Simulation summary

zinc-blende GaP [F-43m] was studied in PBE+D3, where its unit cell volume (8 atoms) equals 166.4 Å³.
Within DFT (LDA), Al2Na2Po3Te [Fmm2, orthorhombic] is found to have a unit cell volume of 938.3 Å³ and a number of formula units Z of 4.